DFT results

When AgNCO (Cmcm) (at 8 GPa) is calculated with r2SCAN+D3(BJ), the distance from O to its farthest first-shell neighbor is 1.240 angstrom and the ΔV/V0 is -17.07 %.